First-principles data

hexagonal ordered W0.5Mo0.5TeS [P-6m2] by HSE06 -> computed band gap 0.1 eV
hexagonal Ca2Mg2CuP3 [P6_3/mmc] by HSE06 -> computed band gap 1.1 eV
monoclinic In5GaAsPSb4 [Cm], +1% [100] uniaxial strain, lateral dimensions fixed by r²SCAN -> computed band gap 0.0 eV
hexagonal strontium hexagallate [P6_3mc] by r²SCAN -> computed band gap 2.9 eV
C2H7GdO8S [P-1] by HSE06 -> computed band gap 6.8 eV
Sc5Pd2 [Ibam] by r²SCAN -> computed band gap 0.0 eV
orthorhombic ordered CsMg0.5Zn0.5AgS2 [C222] by HSE06 -> computed band gap 3.3 eV
triclinic Ag10Si3S11 [P-1] by HSE06 -> computed band gap 2.0 eV